DFT results

According to PBEsol, ZrRuIn (001) (Cmcm, orthorhombic) (11.0 Å thick film) has a D(E) averaged from about 0.2 eV below to about 0.2 eV above E_F of 0.877 states/eV per atom.

According to PBEsol, Pb₃Cd₃SSe₅ (P3m1, trigonal) has a ΔH_f of -0.42 eV/atom.

According to r2SCAN, Zr₂Zn₃ (Cmcm, orthorhombic) has a magnetic moment of 0.00 μB/atom.

At the r2SCAN level, L21 Pd₂HfAl (100) (outermost layer half a plane of Pd, subsurface HfAl) shows a surface energy of 2.01 J m-2.

According to r2SCAN, lithium auride (LiAu) (P4/mmm, tetragonal) (periodic 3/3 multilayer) has a D(E) averaged from about 0.4 eV below to about 0.4 eV above E_F of 0.254 states/eV per atom.

According to HSE06, LiCN (Pnma) (remark: doubtful: two programs disagree under PBEsol) has a lowest optical-branch frequency at the BZ center (negative for an imaginary mode) of 62.23 cm^-1.

According to r2SCAN, Au4SnO4 (P42/n) has an a-axis lattice thermal conductivity at 300 K (r2SCAN, phonon BTE) of 0.99 W m⁻¹ K⁻¹, a lattice thermal conductivity along the b axis at 300 K (BTE, r2SCAN) of 0.99 W m⁻¹ K⁻¹, a κ_L,c(300 K) from DFT (r2SCAN) + phonon BTE of 0.95 W m⁻¹ K⁻¹, a phonon MFP at 50% of cumulative κ_L at 300 K from the Boltzmann transport equation with r2SCAN of 7.4 nm, a lattice contribution to the thermal conductivity at 300 K (directional average, single isotope per element, r2SCAN + BTE) of 0.98 W m⁻¹ K⁻¹ and a τ_4ph⁻¹/τ_tot⁻¹ for heat-carrying modes (r2SCAN-BTE, T = 300 K) of 17.7 %.

According to LDA, TiNiGa (P-62m, hexagonal) ((10-10) biaxial strain, ε = +0.5%) has a computed bandgap energy of 0.00 eV.

According to SCAN+rVV10, V₆MoFe (Pm-3, cubic) has a D(E) averaged from about 0.2 eV below to about 0.2 eV above E_F of 0.986 states/eV per atom and a ΔE relative to P4/mmm of 68.57 meV/atom.

According to r2SCAN+rVV10, SrLa₂SnO (P4/mmm, tetragonal) has an ε_1 at 633 nm of 3.2 and an imaginary relative permittivity (2nk) at 633 nm of 11.

At the r2SCAN level, BaZrSi₂O₇ (C2, monoclinic) shows an electric field gradient V_zz at Ba of 19.7 ×10²¹ V/m², a η_Q(Ba) of 0.73, a modulus of the barium nuclear quadrupole coupling e²Qq/h of 112 MHz, a highest ν_NQR(Ba) of 61.0 MHz, an electric field gradient V_zz at Zr of -6.82 ×10²¹ V/m² and a η_Q(Zr) of 0.09.

At the PBEsol+DMFT level, the (10-10) surface of V4In2CN (P-3m1) (10.3 Å film) shows a maximum PM-phase persistent d-shell moment of 0.823 μB, a max. d-shell μ_inst of 2.060 μB and a ratio of the quasiparticle effective mass to the band mass of 1.471.

At the r2SCAN level, MAX-phase Ti₂GaN (10-11) (outermost layer Ga, subsurface Ti) shows a vacuum work function of 3.90 eV.

According to r2SCAN, the (111) surface of LaYO3 (Ibca) has a surface energy of 0.84 J m-2.

At the OFR2 level, RhPd₃ (I4/mmm, tetragonal) shows a magnetic moment of 0.37 μB/atom.

According to r2SCAN+rVV10, ScSbO4 (P2/c) has a shear modulus of 103 GPa and an elastic modulus of 264 GPa.

According to r2SCAN, BaPr2CuO5 (P4/mbm) (at 300 K) has a cutoff frequency for 50% of the phonon heat transport in 100 nm grains of 91 cm^-1 and a cutoff frequency for 90% of the phonon heat transport in 100 nm grains of 313 cm^-1.

At the r2SCAN+rVV10 level, P4/nmm LaOBr(001) on P-1 Nb2Se9(001) shows a work of separation (WoS) of 0.12 J m-2, a d_min (film–substrate) of 3.37 Å and an interfacial dipole shift of 0.27 eV.

According to DD-RSH-CAM, a Mg-for-Ga substitution (MgGa) in GaAlSb₂ (R3m, rhombohedral) has a (0/-1) acceptor level above the valence band of 0.03 eV and a (0/-1) acceptor level below the conduction band of 1.13 eV.

According to PBEsol, Al5P2AsSb2 (Imm2) has a lowest optical-branch frequency at the BZ center (negative for an imaginary mode) of 56.62 cm^-1.

According to HSE06, Ba₂SrWO₆ (101) (I4/m, tetragonal) (outermost layer half a plane of Sr, subsurface O, from the bulk band edges) has a surface IP of 3.93 eV.

According to r2SCAN+U, TlMnMoO6 (P312) has a density of states at the Fermi level with spin-orbit coupling of 0.20 per eV per atom.

At the r2SCAN+U+rVV10 level, Zn₂MnBr₆ (Ibam, orthorhombic) shows an effective electron mass in the a direction of 0.37 m_0, an electron effective mass along c of 0.39 m_0 and an effective electron mass in the b direction of 0.44 m_0.

According to r2SCAN with HSE06 band edges, a S-for-N substitution (SN) in Sr₃Co(CN)₃ (P6₃/m, hexagonal) (remark: further charges may be stable) has an emission bandwidth at 300 K for hole capture by a center of charge -2 of 0.49 eV.

According to r2SCAN, TiV3Ga2C2 (P3m1) (remark: metallic, and in good metals electrons carry most of the heat) has a carrier thermal conductivity at 300 K according to the Wiedemann–Franz law of 23 W m⁻¹ K⁻¹, a B/G of 1.42, a longitudinal sound velocity of 7.52 km s⁻¹, a transverse sound velocity of 4.54 km s⁻¹, a v_m of 5.01 km s⁻¹, a T_D of 649 K and a lower limit of lattice thermal conductivity of 1.7 W m⁻¹ K⁻¹.

According to LDA, LiCaBN₂ (I-4m2, tetragonal) has a G_VRH of 9.71 GPa, a modulus of elasticity (Hill average) of 27.84 GPa, an elastic stiffness c11 of 79.38 GPa, an elastic stiffness c12 of 75.89 GPa and an elastic stiffness c13 of 55.45 GPa.

At the r2SCAN level, Ti2Co2Rh2ZnAl (P-4m2) shows a K_0 of 186 GPa.

According to r2SCAN, lanthanum dititanate (La₂Ti₂O₇) (Cmc2₁, orthorhombic) has a Kurtz–Perry effective second-harmonic generation coefficient d_KP of 6.51 pm/V, a largest second-harmonic generation d coefficient for all-parallel polarisations of 10.8 pm/V and a Miller's delta of 0.091 pm/V.

According to r2SCAN, BiOS (Cmce, orthorhombic) has an average volume per atom of 18.3 Å^3/atom.

According to r2SCAN, CuRh2Te4 (Fd-3m) has a density of states at the Fermi level with spin-orbit coupling of 0.36 per eV per atom.

At the r2SCAN+U level, the (010) surface of CuNi2(PO4)2 (P21/c) (ending in O (out of PO2) over PO (out of PO2), Ni, O, O, Cu, O, O, Ni and PO2, from the bulk band edges) shows a surface electron affinity (EA) of 7.73 eV.

At the r2SCAN+rVV10 level, nickel diselenide (NiSe₂) (P-3m1, trigonal) shows an average Ni Bader charge of 0.48 e and an average Se Bader charge of -0.24 e.